DFT results

formula	symmetry	system	functional	remark	result	expt.
a-Se-In-S (16 at.% In and 11 at.% S, balance Se)	-	-	r2SCAN+rVV10	a learned potential made the glass	density 4.55 g/cm³	-
Ni3Co4	Immm, #71	-	r²SCAN	-	density 9.18 g/cm³	-
PtSrSbO6	P312, #149	-	r²SCAN	-	density 6.42 g/cm³	-
amorphous In50Zn23Ga20Ge7 oxide	-	-	r2SCAN+rVV10	a learned potential made the glass	density 6.049 g/cm³; tensile modulus 100 GPa; cation coordination number (mean) 4.96; bond length (mean) 2.050 Å; formation energy E_f -1.77 eV per atom	-
C14H24Sn2	C2/m, #12	-	HSE06+D3	-	density 1.635 g/cm³; mean NN distance 1.145 Å; lattice constant a 14.60 Å; lattice parameter b 10.93 Å; lattice parameter c 5.740 Å; lattice angle β of the conventional cell 107.5 deg	-
Cd2Si2AsP3	C2, #5	-	r²SCAN	-	density 4.27 g/cm³; energy relative to the most stable decomposition products 3 meV atom⁻¹; cohesive energy of the solid 3.33 eV per atom	-
Ga5Hf3	Pmmm, #47	-	r²SCAN	-	density 10.50 g/cm³; mean NN distance 2.795 Å; lattice constant a 3.935 Å; lattice parameter b 4.130 Å; lattice parameter c 8.600 Å; mean distance d_avg of the 12 nearest atoms from the Hf site 2.930 Å	-
LuB12	Fm-3m	no spin	r2SCAN+rVV10	-	density 4.92 g/cm³; cohesive energy of the solid 6.44 eV per atom; DOS at the Fermi level 0.072 per eV per atom	LuB12 (UB12 type, Fm-3m): density 4.868 g/cm³